Task: estimate the r2SCAN+rVV10 result for amorphous N46Si46H8 at 2.984 g/cm³ (remark: a learned potential made the glass; this method failed its lab check; its conductivities tend to be low).
Answer: Allen-Feldman thermal conductivity at 300 K 1.25 W/mK and α(300 K) 0.592 mm²/s

Task: estimate the r2SCAN+rVV10 result for silicon strontium calcium oxide glass (Si₀.₈Sr₀.₁₂Ca₀.₀₈O₁.₈) (remark: a learned potential made the glass; this method failed its lab check; its conductivities tend to be low).
Answer: Allen-Feldman thermal conductivity at 300 K 0.783 W/mK and α(300 K) 0.436 mm²/s

Q: What does r2SCAN+rVV10 give for Se-Sb-Ag glass (25 at.% Sb and 7 at.% Ag, balance Se) (remark: a learned potential made the glass; this method failed its lab check; its conductivities tend to be low)?
A: The Allen-Feldman thermal conductivity at 300 K is 0.170 W/mK and the α(300 K) is 0.123 mm²/s.

Task: estimate the r2SCAN+rVV10 result for Ti-Hf-O glass (cation ratio Ti:Hf = 65:35) (remark: a learned potential made the glass; this method failed its lab check; its conductivities tend to be low).
Answer: Allen-Feldman thermal conductivity at 300 K 0.991 W/mK and α(300 K) 0.377 mm²/s